Crystal; Symmetry; Case; Theory; Remark; top zone-centre optical mode [1/cm]
GeSiC2; R3m; -1% uniaxial strain along [0001]; DFT (PBEsol); without LO-TO splitting; 942
orthorhombic Cu2BaSiS4; I222; -; r2SCAN meta-GGA; without LO-TO splitting; 502
hexagonal AlRbSi; P6_3/mmc; same cell size and shape as KAlSi; DFT (PBEsol); without LO-TO splitting; 442
tetragonal SnPt2Pu2; P4/mbm; -; PET-OMat-S (machine-learned potential); without LO-TO splitting; 131
tetragonal RbCsH2I4; I422; -; r2SCAN meta-GGA; without LO-TO splitting; 761
tetragonal SnBa4F10; I4/m; -; PET-MAD-S 1.6 (machine-learned potential); without LO-TO splitting; 311
tetragonal TiZrBa2N4; P4mm; (001) in-plane biaxial strain of +2.4%, no out-of-plane cell relaxation; DFT (PBEsol); without LO-TO splitting; 762
L12 Ni3Sn; Pm-3m; +1.6% uniaxial strain along [001], other dimensions held; r2SCAN meta-GGA; without LO-TO splitting; 253